Computed values

ordered LiSn0.5Ge0.5S2 (space group Cm) / r2SCAN+rVV10 / unit cell volume (16 atoms): 337.6 Å³
MoIr4Al5 (space group P4/mmm) / OFR2 / unit cell volume: 136.5 Å³ / number of atoms in the cell: 10
ordered Ba0.5Sr0.5ZrO3 (space group P4/mmm) / rigid-ion Morse (force field) / unit-cell volume (10 atoms): 145.8 Å³
CoSn4 (space group Ccce) / HISS / unit cell volume: 427.4 Å³ / number of formula units Z: 4
R8 Sn / PBEsol / volume of the unit cell (hexagonal axes, 24 atoms): 724.5 Å³
CuScTi10O22 (space group C2/m) / r2SCAN+U / unit-cell volume (Z = 4): 1568 Å³
HfMn (space group Pm-3m) / r2SCAN / conventional cell volume: 35.68 Å³ / number of formula units Z: 1
BeMnF4 (space group I-42m) / r2SCAN+U / cell volume: 124.9 Å³ / number of formula units Z: 2
La2YFe3Si6 (space group C2/m) / r2SCAN+rVV10 / unit cell volume: 416.8 Å³ / number of formula units Z: 2
3R-GaSe / r2SCAN+D3(BJ) / cell volume V (hexagonal axes): 294.7 Å³ / number of formula units Z: 6
Zr2SnC MAX phase (space group P6_3/mmc) / rev-vdW-DF2 / volume of the conventional unit cell: 143.3 Å³ / number of atoms in the cell: 8
Ta2Nb4MoW5 (space group Cm) / PBEsol / unit cell volume (Z = 2): 394.0 Å³